First-principles data

Calculations on charge-ordered AlV2O4 with r²SCAN yield a bulk elastic modulus of 216 GPa. With MACE-MPA-0 (machine-learned potential), we obtain for ZrCo3B [Pm-3m] a bulk elastic modulus of 200 GPa. Calculations on Ga2IBr3 [Cm, #8] with r2SCAN+D3(BJ) yield a bulk elastic modulus of 11 GPa. With r²SCAN, we obtain for K2Zr2O5 [Pnna, #52] a bulk elastic modulus of 89 GPa. With r2SCAN+U, we obtain for Ba2Co3F10 [C2/m, #12] a bulk elastic modulus of 75 GPa. Calculations on ZnGaAlTe4 [I-4] with r2SCAN+rVV10 yield a bulk elastic modulus of 38 GPa. Calculations on Ti3CN2 [P-3m1, #164] with r²SCAN yield a bulk elastic modulus of 285 GPa. With r²SCAN, we obtain for Zr3PdAl3Si2 [P-62m, #189] a bulk elastic modulus of 141 GPa. With r²SCAN, we obtain for HfTiSbP [P-6m2, #187] a bulk elastic modulus of 123 GPa. Calculations on BaRhSn [C2/m, #12] with r²SCAN yield a bulk elastic modulus of 34 GPa. With HSE, we obtain for SrMgCu2Zn2 [P-3m1, #164] a bulk elastic modulus of 50 GPa. With r²SCAN, we obtain for Ca4Zn3Al [R-3m] a bulk elastic modulus of 37 GPa. With r²SCAN, we obtain for Y2Ag3BiS6 [C2/m, #12] a bulk elastic modulus of 68 GPa. With r2SCAN+rVV10, we obtain for In2Ta3Te6 [R32, #155] a bulk elastic modulus of 43 GPa. With r²SCAN, we obtain for Mn3Fe3Si2B [P-62m, #189] a bulk elastic modulus of 161 GPa. With r²SCAN, we obtain for CaLaAu2 [Fm-3m, #225] a bulk elastic modulus of 67 GPa. With r²SCAN, we obtain for La2AlTe [Cmcm, #63] a bulk elastic modulus of 53 GPa. Calculations on Co2B [P63/mmc, #194] with GGA-PBEsol yield a bulk elastic modulus of 260 GPa. With SevenNet-0 (machine-learned potential), we obtain for Cr2WCo5 [Cmmm, #65] a bulk elastic modulus of 209 GPa. Calculations on B2 ScIr with r²SCAN yield a bulk elastic modulus of 181 GPa. With r²SCAN, we obtain for PtZnGa2 [Cmcm, #63] a bulk elastic modulus of 109 GPa. With MACE-MPA-0 (machine-learned potential), we obtain for Cr2Ni2AgAu3 [Fmmm, #69] (at the lattice parameters of Cr2Pd2AgAu3) a bulk elastic modulus of 86 GPa. With PET-OMat-S (machine-learned potential), we obtain for CuAgCdSnS2Se2 [P1, #1] a bulk elastic modulus of 52 GPa. With r²SCAN, we obtain for CuMnCr4Se8 [F-43m] a bulk elastic modulus of 76 GPa.